{"formula": "NbTaGeSi3 (110)", "sg": "P4mm", "xc": "PBEsol", "electron work function [eV]": 4.1}
{"formula": "As3Se4", "sg": "R-3m", "case": "sheet, 2 layers", "xc": "rev-vdW-DF2", "electron work function [eV]": 4.6}
{"formula": "Zn2Pd3Ti (101)", "sg": "P4/mmm", "case": "11.0 Å thick", "xc": "BEEF-vdW", "electron work function [eV]": 4.4}
{"formula": "Ti3HfN4 (110)", "sg": "Cmmm", "case": "terminated by a half layer of HfTi over 2 N", "xc": "r2SCAN", "electron work function [eV]": 4.0}